First-principles data

| formula | space group | theory | lattice vibrational entropy at 50 K [J/(mol K)] | lattice vibrational entropy at 100 K [J/(mol K)] | lattice vibrational entropy at 200 K [J/(mol K)] | lattice vibrational entropy at 298 K [J/(mol K)] | lattice vibrational entropy at 600 K [J/(mol K)] | lattice vibrational entropy at 1000 K [J/(mol K)] | experiment |
|---|---|---|---|---|---|---|---|---|---|
| BaGdCuTe3 | Cmcm | r2SCAN+rVV10 | 51.6 | 125.4 | 219.6 | 277.8 | 381.0 | 457.2 | - |
| InSe | #59 | r2SCAN+rVV10 | 19.2 | 41.4 | 71.4 | 90.2 | 124.6 | 150.0 | InSe (rhombohedral, R3m): standard entropy 81.6 J/(mol K) (298 K) |
| Na2Fe2OSe2 | #139 | DFT (r2SCAN) | 19.6 | 74.2 | 165.2 | 228.2 | 345.1 | 433.3 | - |
| BiAl2SbO8 | Cmmm | DFT (r2SCAN) | 7 | 34 | 108 | 181 | 354 | 497 | - |